Calculated properties

Formula & Space group & Theory & Result \\
\hline
Ni$_6$CuZn$_2$ & C2/m, #12 & DFT (r2SCAN) & field gradient Vzz (Cu) -1.89 ×10²¹ V/m²; field gradient's asymmetry (Cu) 0.45; quadrupole coupling size (Cu) 10.1 MHz; highest NQR line (Cu) 5.20 MHz; field gradient Vzz (Zn) -0.78 ×10²¹ V/m²; field gradient's asymmetry (Zn) 0.05 \\
HfVCr & Imma, #74 & DFT (r2SCAN) & field gradient Vzz (Hf) 3.23 ×10²¹ V/m²; field gradient's asymmetry (Hf) 0.41; quadrupole coupling size (Hf) 264 MHz; highest NQR line (Hf) 55.5 MHz; field gradient Vzz (V) 0.71 ×10²¹ V/m²; field gradient's asymmetry (V) 0.80 \\